Ba3GeS5 (space group P-43m) by MACE-MPA-0 (machine-learned potential) => conventional cell volume 293.2 Å³, number of formula units Z 1
Mn₃Fe₉O₁₆ (space group No. 6) by r²SCAN+U => conventional cell volume (Z = 1) 308.3 Å³, volume per atom 11.01 Å³
Cs₂CoO₃ (space group No. 63) by DFT (r2SCAN) => conventional cell volume 535.7 Å³, number of atoms in the cell 24
CoAsP (space group No. 14) by DFT (r2SCAN) => conventional cell volume 169.4 Å³, number of formula units Z 4